At the r2SCAN and r2SCAN+rVV10 level, PtOF2 (#29) shows a static k value of 7. At the r2SCAN+D4 level, CsCl-type KH (#221) (+2.4% (001) biaxial strain) shows a static k value of 11. According to r2SCAN+D3(BJ)-ATM, thortveitite (Sc2Si2O7) (+3% (100) biaxial strain) has a static k value of 10. At the DFT (r2SCAN) level, Ba2ZnWO6 (#139) (cell parameters taken from Sr2ZnWO6) shows a static k value of 22. When unstrained Ba2ZnWO6 (Fm-3m) is measured, the static permittivity is 29.1 (ceramic, at 6.8 GHz, sintered at 1330 C). At the r2SCAN+U, with HSE06's ε∞ level, Na4Mn3Sb2O10 (#2) shows a static k value of 19. According to r2SCAN and HSE06, wurtz-kesterite Ag2FeSiS4 has a static k value of 8. According to DFT (r2SCAN), BaHf(BO3)2 (#148) has a static k value of 13. According to DFT (r2SCAN), tetragonal Cu2S has a static k value of 14. Experiment gives Cu2S (chalcocite, P21/c) a static permittivity of 16.72 (298 K, real part at 2.45 GHz, lossy mineral sample, open-ended coaxial line). At the r2SCAN and r2SCAN+rVV10 level, Cu2GaAlTe4 (I-42m) shows a static k value of 12. At the DFT (r2SCAN) level, CaNiF6 (#148) (uniaxial strain ε = +1.5% along [1-100]) shows a static k value of 6. According to r2SCAN and HSE06, SrCu2(BO3)2 (#121) has a static k value of 7. At the DFT (r2SCAN) level, BaVF7 (#11) shows a static k value of 11. At the r2SCAN and HSE06 level, Gd4Zr3O12 (#2) shows a static k value of 21. According to r2SCAN and HSE06, EuB4O7 (#31) has a static k value of 10. At the DFT (r2SCAN) level, Sr2Zn2O2TeS (#156) shows a static k value of 11. At the DFT (PBEsol) level, SnMg2F6 (#189) (uniaxial strain ε = +0.5% along [0001]) shows a static k value of 13.